HSE06+SOC predicts that the junction between Ga0.25In0.75As and Al0.5625In0.4375As on a (001) Al0.5625In0.4375As substrate has a ΔEc (Al0.5625In0.4375As relative to Ga0.25In0.75As) of 0.735 eV, a ΔEv (Ga0.25In0.75As relative to Al0.5625In0.4375As) of 0.398 eV, a theoretical band gap of Ga0.25In0.75As of 0.456 eV and a theoretical band gap of Al0.5625In0.4375As of 1.589 eV.